Calculations on Ir₂NbNi [P4/mmm] with DFT (r2SCAN) yield a cell volume V (Z = 1) of 56.28 Å³.

With AM05, we obtain for Mg2SiO4 [Fd-3m] a cell volume V (56 atoms) of 528.7 Å³.

With r²SCAN+D4, we obtain for MoS₆W₂ [Cm] a cell volume V (Z = 2) of 327.6 Å³.

With PBE+D3(BJ), we obtain for AlB2N2P [Cm] a cell volume V (12 atoms) of 150.9 Å³.

Calculations on Ge₂ScTaTe₂ [P4mm] with DFT-PBE yield a cell volume V (6 atoms) of 127.9 Å³.

Calculations on BaCoH₆Li [Cm] with DFT (r2SCAN) yield a cell volume V of 213.5 Å³ and a number of atoms in the cell of 18.

With r²SCAN+rVV10, we obtain for Pm2Cd3F12 [P-3] a cell volume V (51 atoms) of 646.7 Å³ and a volume per atom of 12.68 Å³.

With PET-OMat-S (machine-learned potential), we obtain for C₂Co₃FeMn₂Sc₂ [Fmmm] a cell volume V (40 atoms) of 455.4 Å³ and a volume per atom of 11.38 Å³.

Calculations on La₂Ni₂Zn [C2/m] with PET-OMat-S (machine-learned potential) yield a cell volume V of 206.4 Å³, a number of atoms in the cell of 10 and a volume per atom of 20.64 Å³.

With DFT (r2SCAN), we obtain for zinc-blende BeS [F4̄3m] a cell volume V (Z = 4) of 115.9 Å³.

Calculations on In4SbAs3 [I-42m] with r²SCAN+rVV10 yield a cell volume V (16 atoms) of 474.9 Å³.

Calculations on LiSr2Ge2 [C2/m] with DFT (r2SCAN) yield a cell volume V (20 atoms) of 528.8 Å³ and a volume per atom of 26.44 Å³.

Calculations on Al₂Ca₄Cu₃Nd₄O₁₆ [I4/mmm] with DFT (r2SCAN) yield a cell volume V of 719.2 Å³, a number of formula units Z of 2 and a volume per atom of 12.40 Å³.

Calculations on Ba₄Br₃H₄I [I4mm] with SCAN+rVV10 yield a cell volume V of 622.3 Å³ and a number of atoms in the cell of 24.

With hybrid DFT (HSE06), we obtain for AgGa₃La₂ [Cm] a cell volume V (Z = 2) of 280.6 Å³.

With PET-MAD-S 1.6+D3(BJ) (machine-learned potential), we obtain for C₅Si₄Sn [R3m] a cell volume V (hexagonal axes) of 340.9 Å³ and a number of formula units Z of 3.

With DFT (r2SCAN), we obtain for Na2TcPb [P4/nmm] a cell volume V of 1783 Å³ and a number of atoms in the cell of 72.

With DFT (r2SCAN), we obtain for Bi₂PS₃Sc₆ [C2/m] a cell volume V of 502.3 Å³ and a number of formula units Z of 2.

With MACE-MPA-0+D3(BJ) (machine-learned potential), we obtain for KNaRb₂S₆ [Cm] a cell volume V of 544.5 Å³ and a number of formula units Z of 2.

Calculations on Hg₄SSe₃ [Cm] with SG4 yield a cell volume V (16 atoms) of 449.8 Å³.

Calculations on CoGe [Pm3̄m] with DFT-PBE yield a cell volume V (Z = 1) of 25.14 Å³.

With PW91, we obtain for OZn a cell volume V of 49.39 Å³ and a number of formula units Z of 2.

With DFT (r2SCAN), we obtain for CO₂Ti₆ [P3̄1m] a cell volume V of 111.3 Å³ and a number of atoms in the cell of 9.

Calculations on CSe₈Si₃ [C2] with r²SCAN+D3(BJ) yield a cell volume V of 680.3 Å³, a number of formula units Z of 2 and a volume per atom of 28.34 Å³.